{"formula": "PtNiAgAl3", "sg": "P4mm", "xc": "r2SCAN", "cell volume V [Å³]": 84.66, "number of formula units Z": 1, "volume per atom [Å³]": 14.11}
{"formula": "rhombohedral GaAl₃SbAs₃", "sg": "R3m", "xc": "SevenNet-l3i5 (machine-learned potential)", "cell volume V (hexagonal axes, 24 atoms) [Å³]": 601.2}
{"formula": "Ti3NbP5", "sg": "P21/m", "xc": "r2SCAN+rVV10", "volume of the unit cell [Å³]": 562.7, "number of formula units Z": 4}
{"formula": "tetragonal In₂SbAs", "sg": "P-4m2", "xc": "r2SCAN", "conventional cell volume [Å³]": 254.3, "number of atoms in the cell": 8}
{"formula": "face-centered cubic W", "xc": "GFN1-xTB (tight binding)", "cell volume [Å³]": 67.47, "number of atoms in the cell": 4}
{"formula": "tetragonal CuO", "sg": "P4₂/mmc", "xc": "PBE", "unit cell volume [Å³]": 44.98, "number of formula units Z": 2, "volume per atom [Å³]": 11.25}
{"formula": "double perovskite Sr₂MgUO₆", "xc": "r2SCAN", "unit cell volume (Z = 2) [Å³]": 275.8}
{"formula": "orthorhombic Y₂CrRu₂", "sg": "Immm", "xc": "r2SCAN", "unit cell volume [Å³]": 193.3, "number of atoms in the cell": 10}
{"formula": "Ti2Fe3S4", "sg": "Cm", "xc": "r2SCAN", "remark": "doubtful", "cell volume (18 atoms) [Å³]": 282.7}
{"formula": "trigonal LiLuTe₂", "sg": "P3m1", "xc": "r2SCAN+rVV10", "cell volume V [Å³]": 119.1, "number of atoms in the cell": 4}
{"formula": "tetragonal YNpH₄", "sg": "P4/mmm", "xc": "MACE-MPA-0 (machine-learned potential)", "unit-cell volume (6 atoms) [Å³]": 72.36, "volume per atom [Å³]": 12.06}
{"formula": "hexagonal Ta₆Sn₂B", "sg": "P-62m", "xc": "r2SCAN", "volume of the unit cell (9 atoms) [Å³]": 157.9}
{"formula": "rhombohedral MnIn₂GaO₆", "sg": "R3m", "xc": "r2SCAN", "unit cell volume (hexagonal axes) [Å³]": 345.6, "number of atoms in the cell": 30}
{"formula": "rhombohedral Pb₃Cd₂S₂Se₃", "sg": "R3m", "xc": "LC-ωPBE", "unit-cell volume (hexagonal axes, Z = 3) [Å³]": 746.5}
{"formula": "rhombohedral Rb₃Np₃ZrS₈", "sg": "R-3m", "xc": "r2SCAN+rVV10", "unit cell volume (hexagonal axes) [Å³]": 1314, "number of formula units Z": 3, "volume per atom [Å³]": 29.21}
{"formula": "triclinic MnPt₂Ni₄", "sg": "P-1", "xc": "MACE-MPA-0 (machine-learned potential)", "unit cell volume (Z = 1) [Å³]": 90.09, "volume per atom [Å³]": 12.87}